rhombohedral Ba<sub>2</sub>InMg<sub>16</sub> in R3m by r2SCAN => net magnetic moment 0.00 μB per formula unit
Y5Ru2 in C2/c by r2SCAN => net magnetic moment 0.00 μB per formula unit
cubic GeSe<sub>8</sub>Y<sub>4</sub> in F-43m by r2SCAN+rVV10 => net magnetic moment 0.00 μB per formula unit
W15CoRu48 in Fmm2 by r2SCAN (remark: the magnetic order is undecided) => net magnetic moment 0.00 μB per formula unit
orthorhombic CoGePa in Pnma by r2SCAN => net magnetic moment 0.00 μB per formula unit
MgRh6GeAs3 in P-6m2 by r2SCAN+rVV10 => net magnetic moment 0.00 μB per formula unit
tetragonal Mo<sub>2</sub>Re in I4/mmm by r2SCAN => net magnetic moment 0.00 μB per formula unit
cubic CuO<sub>2</sub> in Fd-3m by PBEsol => net magnetic moment 0.00 μB per formula unit
rhombohedral Cu<sub>3</sub>S<sub>3</sub>SeTa in R3m by HSE06 => net magnetic moment 0.00 μB per formula unit
RbGd2CuS4 in Cmcm by PBE+U => net magnetic moment 0.00 μB per formula unit
NdPt3B in P4mm by r2SCAN (remark: 4f moments left out) => net magnetic moment 0.00 μB per formula unit
tetragonal Co<sub>2</sub>MnPdRu<sub>2</sub> in P4mm by rVV10 (remark: not the ground state) => net magnetic moment 5.14 μB per formula unit
rhombohedral BiCl<sub>6</sub>Tl in R3 by optB86b-vdW => net magnetic moment 0.00 μB per formula unit
orthorhombic B<sub>3</sub>KSe<sub>5</sub> in P2<sub>1</sub>2<sub>1</sub>2 by r2SCAN => net magnetic moment 0.00 μB per formula unit
Ba2Sr2Mn3F14 in P-62m by PBE+U (remark: another spin order may be lower) => net magnetic moment 5.00 μB per formula unit
NbO2Br in P21/m by r2SCAN+rVV10 => net magnetic moment 0.00 μB per formula unit
tetragonal As<sub>2</sub>BeFeRb in P4<sub>2</sub>/mmc by r2SCAN+rVV10 => net magnetic moment 0.00 μB per formula unit
V3Cr3Pd2 in R32 by PBEsol (remark: another spin order may be lower) => net magnetic moment 1.94 μB per formula unit
tetragonal O<sub>3</sub>Sn<sub>2</sub> in P4<sub>2</sub>/m by r2SCAN => net magnetic moment 0.00 μB per formula unit
monoclinic Ce<sub>2</sub>NpRb<sub>2</sub>S<sub>6</sub> in C2/m by r2SCAN+rVV10 => net magnetic moment 5.00 μB per formula unit
triclinic Cu<sub>8</sub>Hg<sub>3</sub>Se<sub>8</sub>Si<sub>4</sub>Te<sub>8</sub>W in P1 by r2SCANh => net magnetic moment 2.00 μB per formula unit
rhombohedral CeRbSTe in R3m by r2SCAN+rVV10 => net magnetic moment 0.00 μB per formula unit
trigonal As<sub>8</sub>O<sub>7</sub>Zn<sub>4</sub> in P3 by r2SCAN+rVV10 => net magnetic moment 0.00 μB per formula unit
orthorhombic Cl<sub>5</sub>TiTl<sub>2</sub> in Pmmm by r2SCAN+U+rVV10 => net magnetic moment 0.00 μB per formula unit
BaY2ZnO5 in Pnma by HSE06 => net magnetic moment 0.00 μB per formula unit
rock-salt ScP in Fm-3m by r2SCAN => net magnetic moment 0.00 μB per formula unit
NaLi2BO3 in P21/m by r2SCAN => net magnetic moment 0.00 μB per formula unit
tetragonal GeN<sub>4</sub>SnZn<sub>2</sub> in I-4 by r2SCANh => net magnetic moment 0.00 μB per formula unit
monoclinic SrFe<sub>2</sub>(PO<sub>4</sub>)<sub>2</sub>·2H<sub>2</sub>O in C2/m by r2SCAN+U => net magnetic moment 0.00 μB per formula unit
orthorhombic CrPd<sub>2</sub>Zn in Fmmm by LDA => net magnetic moment 0.00 μB per formula unit
triclinic MoO<sub>7</sub>Zr<sub>2</sub> in P-1 by r2SCAN+rVV10 => net magnetic moment 0.00 μB per formula unit
Ni2Bi3 in R-3c by r2SCAN => net magnetic moment 0.00 μB per formula unit